* BiSb3Te6 (R3m, no. 160), temperature: 300, bands: hse06, doping: 19: r2SCAN's bands fitted to HSE06's (with spin-orbit coupling) HSE06+SOC band gap of the bands used (negative for band overlap) 0.12 eV